Computed values

r2SCAN with HSE06 band edges predicts that Ge vacancy in GeIrSe (P21) (site 2a at 0.15 0 0.13, in the growth that favours it most) (remark: further charges may be stable) has a formation energy with the Fermi level at midgap of 2.81 eV.
r2SCAN with HSE06 band edges predicts that Li on Cd's site in Cd2ZnS3 (Imm2) (in the growth that favours it most) has a formation energy with the Fermi level at midgap of 0.27 eV.
r2SCAN+rVV10 with HSE06 band edges gives Sn on In's site in AgZnInSe3 (Cm) (in the growth that favours it most) a formation energy with the Fermi level at midgap of 0.47 eV.
r2SCAN with HSE06 band edges predicts that a N_Se center in tetragonal BaSrCu₂Se₂F₂ (P4mm, #99) (site 1a at 0 0 0.5, in the growth that favours it most) has a formation energy with the Fermi level at midgap of 3.76 eV.
r2SCAN+rVV10 with HSE06 band edges gives Te vacancy in Zn4TeSe3 (R3m) (in the growth that favours it most) a formation energy with the Fermi level at midgap of 1.22 eV.
r2SCAN with HSE06 band edges predicts that a Bi_Ti center in α-bismuth tetratitanate (site 8f at 0.15 0.26 0.02, in the growth that favours it most) has a formation energy with the Fermi level at midgap of 1.88 eV.
r2SCAN with HSE06 band edges predicts that interstitial As in zinc-blende GaAs (F-43m) (in the growth that favours it most) has a formation energy with the Fermi level at midgap of 3.82 eV.
r2SCAN+rVV10 with HSE06 band edges predicts that K vacancy in cubic K3Sb (Fm-3m) (site 8c at 0.25 0.25 0.25, in the growth that favours it most) (remark: further charges may be stable) has a formation energy with the Fermi level at midgap of -0.20 eV.
r2SCAN with HSE06 band edges gives a Eu_Cd center in rhombohedral CdGaPS (R3m, #160) (in the growth that favours it most) a formation energy with the Fermi level at midgap of 1.77 eV.
r2SCAN with HSE06 band edges predicts that C on P's site in B2AsP (P-4m2) (in the growth that favours it most) has a formation energy with the Fermi level at midgap of 1.55 eV.